DFT results

Formula	Space group	Functional	Ratio of absorption cross-section to particle volume for a small sphere suspended in water at wavelengths of 400 to 700 nm [μm²/μm³]	Ratio of absorption cross-section to particle volume for a small sphere suspended in water at wavelengths of 700 to 1350 nm [μm²/μm³]
orthorhombic La₆AlSi₂	Immm	DFT (r2SCAN)	18	4.7
Ba2Pd6ZnB	R-3m	DFT (r2SCAN)	18	5.4
Ba2Pt4InSn	P-3m1	DFT (r2SCAN)	27	5.3
tetragonal ZnIn₉Bi₂	P4/mmm	DFT (r2SCAN)	5.8	1.4